When Cr1 Cu1 O8 W2 (C2/c) is calculated with r2SCAN+U, the average chromium spin moment with its induced spin polarisation included is 3 μ_B.
We ran r2SCAN+rVV10 on Sb1 Se6 Ti2 (C2/m) and found that its D(E_F) with spin-orbit interaction is 0.24 per eV per atom.